Sc2IrIn [P4/mmm, no. 123] was studied in r²SCAN, where its phonon-limited resistivity at room temperature along the most conductive direction (r2SCAN) equals 26.29 μΩ·cm.